DFT-r2SCAN run on Pt3CrO8 (P63mc) finished: resistivity times mean free path along worst axis = 532 ×10⁻¹⁶ Ω m², spin polarisation of current = 100 %
DFT-r2SCAN run on Rh6In2C (P4/mmm) finished: interband ε2 (0.5 eV) = 70, interband ε2 (0.75 eV) = 44, interband ε2 (1 eV) = 38, interband ε2 (1.25 eV) = 31, interband ε2 (1.5 eV) = 39, interband ε2 (2 eV) = 26
DFT-r2SCAN run on La2Pt3AgGe4 (C222) finished: lattice constant a = 6.255 Å, lattice constant b = 6.259 Å, lattice constant c = 10.11 Å
r2SCAN+rVV10 shifted to the HSE06 gap run on C12H7Cl3 (P-1) finished: onset of direct absorption at 1 per μm = 4.19 eV, computed onset above band gap = 0.27 eV, onset of direct absorption at 10 per μm = 4.25 eV, direct absorption at 589 nm = 0.00 per μm, efficiency of an ideal solar cell 0.5 μm thick by direct absorption = 0.0 %
r2SCAN+rVV10 run on Sr2Sb2O7 (1 1 0) surface (Imma) finished: surface energy = 1.4 J/m²
DFT-r2SCAN run on Sc5MoN6 (C2/m) finished: shear modulus = 172 GPa, Young's modulus = 410 GPa
DFT-r2SCAN run on wadeite-type K2TiSi3O9 finished: bulk over shear modulus = 1.65, longitudinal sound speed = 6.96 km/s, transverse sound speed = 4.03 km/s, mean sound speed = 4.47 km/s, Debye temperature = 563 K, minimum lattice thermal conductivity = 1.5 W/(m K)
DFT-r2SCAN run on Ba2PdH4 (Pnma) finished: mean Bader charge (Ba) = 1.36 e, mean Bader charge (Pd) = -0.56 e, mean Bader charge (H) = -0.54 e
DFT-r2SCAN run on Dy3Rh4Ge13 (Pm-3n) finished: states at the Fermi level per eV per atom of its element (Dy 5d) = 0.26, states at the Fermi level per eV per atom of its element (Rh 4d) = 0.19, states at the Fermi level per eV per atom of its element (Ge 4s) = 0.038, states at the Fermi level per eV per atom of its element (Ge 4p) = 0.24
DFT-HSE06 run on Ta2CuAl5 (P4/mmm), neutral antisite Cu on the Ta sublattice (CuTa) (next to 8 Al and 4 Cu), periodic cell with 32 atoms finished: density of states within about 0.4 eV of the Fermi level = 0.282 states/eV per atom
HSE06 with spin–orbit coupling run on Hg2SnSiP4 (I-4), holes finished: highest power factor over relaxation time (300 K) = 15 ×10¹⁰ W/(m K² s), highest power factor over relaxation time (600 K) = 44 ×10¹⁰ W/(m K² s), highest power factor over relaxation time (900 K) = 72 ×10¹⁰ W/(m K² s)
DFT-HSE06 run on ullmannite-type BiIrSe, Br incorporated on the Se sublattice (BrSe) (remark: further charges may be stable) finished: transition level above valence band (+1/0) = 1.18 eV, transition level below conduction band (+1/0) = 0.00 eV